Computed values

At the DFT (r2SCAN) level, KS2AtO8 [C2/m] shows an EFG tensor eigenvalue Vzz for K of -2.21 ×10²¹ V/m², a quadrupole asymmetry parameter for potassium of 0.00, a K quadrupolar coupling constant CQ (absolute value) of 3.22 MHz, a highest ν_NQR(K) of 1.61 MHz, an EFG tensor eigenvalue Vzz for S of -5.41 ×10²¹ V/m² and a quadrupole asymmetry parameter for sulfur of 0.42.
At the r2SCAN+rVV10 level, Sr6Bi2AsN [No. 14] shows an EFG tensor eigenvalue Vzz for Bi of 11.1 ×10²¹ V/m², a quadrupole asymmetry parameter for bismuth of 0.91, a Bi quadrupolar coupling constant CQ (absolute value) of 114 MHz, a highest ν_NQR(Bi) of 17.6 MHz, an EFG tensor eigenvalue Vzz for As of 1.82 ×10²¹ V/m² and a quadrupole asymmetry parameter for arsenic of 0.91.
At the r2SCAN+rVV10 level, SrSnSe2 [Cm] shows an EFG tensor eigenvalue Vzz for Sr of -0.71 ×10²¹ V/m², a quadrupole asymmetry parameter for strontium of 0.77, a Sr quadrupolar coupling constant CQ (absolute value) of 5.25 MHz, a highest ν_NQR(Sr) of 0.832 MHz, an EFG tensor eigenvalue Vzz for Sn of 6.28 ×10²¹ V/m² and a quadrupole asymmetry parameter for tin of 0.83.
At the DFT (r2SCAN) level, RbCr(SeO4)2 [P-3] shows an EFG tensor eigenvalue Vzz for Rb of 4.56 ×10²¹ V/m², a quadrupole asymmetry parameter for rubidium of 0.00, a Rb quadrupolar coupling constant CQ (absolute value) of 14.7 MHz, a highest ν_NQR(Rb) of 7.35 MHz, an EFG tensor eigenvalue Vzz for Cr of -1.16 ×10²¹ V/m² and a quadrupole asymmetry parameter for chromium of 0.03.
At the DFT (r2SCAN) level, ScHfZrAl [No. 47] shows an EFG tensor eigenvalue Vzz for Sc of 0.26 ×10²¹ V/m², a quadrupole asymmetry parameter for scandium of 0.47, a Sc quadrupolar coupling constant CQ (absolute value) of 1.38 MHz, a highest ν_NQR(Sc) of 0.288 MHz, an EFG tensor eigenvalue Vzz for Hf of -5.82 ×10²¹ V/m² and a quadrupole asymmetry parameter for hafnium of 0.23.
According to DFT (r2SCAN), BiSnTaO6 [No. 163] has an EFG tensor eigenvalue Vzz for Ta of 10.9 ×10²¹ V/m², a quadrupole asymmetry parameter for tantalum of 0.00, a Ta quadrupolar coupling constant CQ (absolute value) of 833 MHz, a highest ν_NQR(Ta) of 178 MHz, an EFG tensor eigenvalue Vzz for O of -4.67 ×10²¹ V/m² and a quadrupole asymmetry parameter for oxygen of 0.94.
At the DFT (r2SCAN) level, Ca3Ga4Si2 [C2/m] shows an EFG tensor eigenvalue Vzz for Si of 1.37 ×10²¹ V/m² and a quadrupole asymmetry parameter for silicon of 0.07.
At the r2SCAN+rVV10 level, Y8PTe4Se3 [R-3m] shows an EFG tensor eigenvalue Vzz for P of -0.01 ×10²¹ V/m², an EFG tensor eigenvalue Vzz for Se of -1.13 ×10²¹ V/m² and a quadrupole asymmetry parameter for selenium of 0.63.
According to DFT (r2SCAN), Mg3Sb [No. 221] has an EFG tensor eigenvalue Vzz for Mg of -0.82 ×10²¹ V/m², a quadrupole asymmetry parameter for magnesium of 0.00, a Mg quadrupolar coupling constant CQ (absolute value) of 3.96 MHz, a highest ν_NQR(Mg) of 1.19 MHz and an EFG tensor eigenvalue Vzz for Sb of 0.00 ×10²¹ V/m².
At the DFT (r2SCAN) level, YPt2ZnGa [I-4m2] shows an EFG tensor eigenvalue Vzz for Ga of -2.86 ×10²¹ V/m², a quadrupole asymmetry parameter for gallium of 0.00, a Ga quadrupolar coupling constant CQ (absolute value) of 11.8 MHz and a highest ν_NQR(Ga) of 5.91 MHz.
At the DFT (r2SCAN) level, NaLuCu2P2 [P-3m1] shows an EFG tensor eigenvalue Vzz for P of -0.86 ×10²¹ V/m² and a quadrupole asymmetry parameter for phosphorus of 0.00.
According to DFT (r2SCAN), KPbVO4 [No. 62] has an EFG tensor eigenvalue Vzz for K of 0.46 ×10²¹ V/m², a quadrupole asymmetry parameter for potassium of 0.12, a K quadrupolar coupling constant CQ (absolute value) of 0.669 MHz, a highest ν_NQR(K) of 0.335 MHz, an EFG tensor eigenvalue Vzz for Pb of -19.4 ×10²¹ V/m² and a quadrupole asymmetry parameter for lead of 0.49.